First-principles data

* monoclinic Cr$_{2}$PdNa$_{3}$Se$_{6}$ [#12]: DFT-r2SCAN spontaneous magnetization 0.23 T
* tetragonal ZrYSb [#129]: r2SCAN+rVV10 spontaneous magnetization 0.079 T, electron spin polarisation at ε$_{F}$ -24 %
* cubic Fe$_{4}$MoHf [#216]: DFT-r2SCAN spontaneous magnetization 1.37 T, electron spin polarisation at ε$_{F}$ 38 %
* monoclinic VNaKO$_{3}$ [#15]: r2SCAN+U spontaneous magnetization 0.14 T